{"formula": "tetragonal SnGeSe2", "sg": "P4/mmm", "xc": "r2SCAN", "cell volume V [Å³]": 99.27, "number of formula units Z": 1, "volume per atom [Å³]": 24.82}
{"formula": "rhombohedral MgAl2Te4", "sg": "R-3m", "xc": "r2SCAN+rVV10", "cell volume V (hexagonal axes) [Å³]": 649.9, "number of formula units Z": 3}
{"formula": "triclinic Li2Mo4O13", "sg": "P-1", "xc": "r2SCAN", "cell volume V [Å³]": 753.5, "number of atoms in the cell": 57}
{"formula": "hexagonal AcN", "sg": "P63mc", "xc": "r2SCAN", "cell volume V [Å³]": 99.82, "number of formula units Z": 2}
{"formula": "rhombohedral Ag3VS3Se", "sg": "R3m", "xc": "PBEsol", "cell volume V (hexagonal axes, 24 atoms) [Å³]": 616.1, "volume per atom [Å³]": 25.67}
{"formula": "CaC2O2N2", "sg": "R-3", "xc": "HSE06", "cell volume V (hexagonal axes, Z = 9) [Å³]": 699.9}
{"formula": "cubic CoNi3In4", "sg": "Im-3m", "xc": "HSE12", "cell volume V (16 atoms) [Å³]": 245.9, "volume per atom [Å³]": 15.37}
{"formula": "TiFe2Pt9", "sg": "P4/mmm", "xc": "r2SCAN", "cell volume V [Å³]": 177.4, "number of atoms in the cell": 12}
{"formula": "cubic ordered Al0.75In0.25N", "sg": "Pm-3m", "xc": "PBEsol", "cell volume V (8 atoms) [Å³]": 76.87}
{"formula": "Ca3TeO6", "sg": "R-3", "xc": "r2SCAN", "cell volume V (hexagonal axes, 60 atoms) [Å³]": 844.2}
{"formula": "monoclinic LiZnGaSe3", "sg": "Cm", "xc": "r2SCAN+rVV10", "cell volume V (12 atoms) [Å³]": 272.6}
{"formula": "orthorhombic Ga3AlP2As2", "sg": "Pmm2", "xc": "LDA", "cell volume V [Å³]": 167.8, "number of formula units Z": 1}
{"formula": "orthorhombic Ca2Zn2SO3", "sg": "Pmm2", "xc": "MACE-MPA-0 (machine-learned potential)", "cell volume V (8 atoms) [Å³]": 114.7}
{"formula": "tetragonal PtPb2", "sg": "I4/mcm", "xc": "r2SCAN+SOC", "cell volume V (12 atoms) [Å³]": 284.3, "volume per atom [Å³]": 23.69}
{"formula": "cubic ScTe", "sg": "Fm-3m", "xc": "r2SCAN+rVV10", "cell volume V (8 atoms) [Å³]": 201.2}
{"formula": "La4CoPdSn8", "sg": "Cm", "xc": "PET-OMat-S (machine-learned potential)", "cell volume V (Z = 2) [Å³]": 753.4}